monoclinic SrCoMoN<sub>3</sub> (P2<sub>1</sub>/m) by r2SCAN => enthalpy of formation -0.6 eV per atom